DFT results

When Sn2HgCa4 (space group No. 166) is calculated with PET-OMat-S (machine-learned potential) (remark: without LO-TO splitting), the top optical phonon is 168 cm-1.